Computed values

| crystal | space group | system | functional | result |
|---|---|---|---|---|
| La-Cd-Ga compound LaCdGa | P6$_{3}$mc, #186 | - | DFT-PBEsol | lowest plasma frequency ω$_{p}$ along any direction 0.85 eV; largest plasma energy ħω_p along any direction 1.56 eV; v$_{F}$ (rms) 3.88 10⁵ m/s; ρ × λ 119.4 10⁻¹⁶ Ω m²; best-axis ρλ product 96.5 10⁻¹⁶ Ω m²; product of bulk resistivity and mean free path along the least favourable axis 226.9 10⁻¹⁶ Ω m² |
| Mo-Ru-Ga compound MoRu$_{3}$Ga$_{2}$ | P-3m1, #164 | - | DFT (r2SCAN) | D$_{calc}$ 10.69 g/cc; formation energy with respect to competing phases 22 meV atom⁻¹; energy of cohesion 5.30 eV/atom; DOS at E$_{F}$ 0.198 per eV per atom |
| Hf-Ni compound Hf$_{2}$Ni | I4/mcm, #140 | (211) surface plane, spin-unpolarized | r2SCAN+rVV10 | vacuum work function 4.19 eV |
| zirconium platinum germanide ZrPtGe | F-43m, #216 | - | DFT (LDA) | directionally averaged hole effective mass (harmonic mean) 0.395 m₀; modulus of rigidity (Hill average) 66.92 GPa; Young's modulus (Voigt–Reuss–Hill average) 177.3 GPa; second-order elastic constant C$_{11}$ 235.2 GPa; second-order elastic constant C$_{12}$ 135.0 GPa |